Computed values

Crystal  Space group  Case  Functional  Longitudinal modulus, as AMSET was given it [GPa]
zinc-blende AlP  F-43m  -  strained cells' stresses (r2SCAN+rVV10)  160
Zn2AuGaTe4  I-42m  temperature: 900, bands: hse06, carriers: electrons, doping: 19  strained cells' stresses (r2SCAN+rVV10)  85
MgCd2Te3  #9  -  strained cells' stresses (r2SCAN+rVV10)  59
In4S3  #62  temperature: 900, bands: hse06, carriers: holes, doping: 19  strained cells' stresses (r2SCAN)  38
AgHgSI  #19  -  strained cells' stresses (r2SCAN)  32
KHf2SbS6  #12  temperature: 600, bands: hse06, carriers: electrons, doping: 21  strained cells' stresses (r2SCAN+rVV10)  54
BaTe3  #113  -  strained cells' stresses (r2SCAN+rVV10)  56